Calculated properties

Calculations on Cd$_4$RbAs$_3$ (#166) with r²SCAN+rVV10 yield a rigidity modulus of 21.8 GPa, a Young's modulus of elasticity of 55.6 GPa, a lateral contraction ratio ν of 0.28, a crystal density of 5.91 g/cm^3, a bulk modulus of elasticity of 40.4 GPa and a universal anisotropic index of 0.38. With r²SCAN+rVV10, we obtain for Ruddlesden–Popper SnCs$_2$I$_2$Cl$_2$ a rigidity modulus of 6.8 GPa, a Young's modulus of elasticity of 18.1 GPa, a lateral contraction ratio ν of 0.33, a crystal density of 4.06 g/cm^3, a bulk modulus of elasticity of 17.4 GPa and a universal anisotropic index of 4.9. With r²SCAN, we obtain for Zn$_3$Ru$_2$Y (#191) a rigidity modulus of 47.4 GPa, a Young's modulus of elasticity of 127 GPa, a lateral contraction ratio ν of 0.34, a crystal density of 8.23 g/cm^3, a bulk modulus of elasticity of 135 GPa and a universal anisotropic index of 0.73. Calculations on ordered Sr$_{0.5}$Ca$_{0.5}$Ag (#51) with r²SCAN yield a rigidity modulus of 15 GPa and a Young's modulus of elasticity of 38 GPa. With r²SCAN, we obtain for TiNb4Ge3 (I4/mcm) a rigidity modulus of 93.0 GPa, a Young's modulus of elasticity of 239 GPa, a lateral contraction ratio ν of 0.28, a crystal density of 8.07 g/cm^3, a bulk modulus of elasticity of 182 GPa and a universal anisotropic index of 0.28. With r²SCAN, we obtain for Mo$_2$Ce$_2$C$_3$ (#12) a rigidity modulus of 86.7 GPa, a Young's modulus of elasticity of 217 GPa, a lateral contraction ratio ν of 0.25, a crystal density of 7.94 g/cm^3, a bulk modulus of elasticity of 142 GPa and a universal anisotropic index of 0.35. Calculations on Pd$_7$ZrGe$_2$ (#139) with r²SCAN yield a rigidity modulus of 59.8 GPa, a Young's modulus of elasticity of 160 GPa, a lateral contraction ratio ν of 0.34, a crystal density of 10 g/cm^3, a bulk modulus of elasticity of 166 GPa and a universal anisotropic index of 0.28. Calculations on Al$_4$RhLaSi$_2$ (#166) with r²SCAN yield a rigidity modulus of 51 GPa and a Young's modulus of elasticity of 130 GPa.